First-principles data

compound  space group  theory  unit cell volume [Å³]  number of formula units Z
Bi2Cu3PS6  P-3m1  GGA-PBE  222.2  1